Computed values

We ran MACE-MPA-0 (machine-learned potential) on Sn2CoN2 (I4/mmm) (remark: doubtful: it relaxed to a cell whose proportions differ from the given one's by over 8%) and found that its second-order elastic constant C11 is 137.9 GPa, its second-order elastic constant C12 is 60.41 GPa, its second-order elastic constant C13 is 71.90 GPa, its second-order elastic constant C33 is 220.2 GPa and its second-order elastic constant C44 is -6.37 GPa.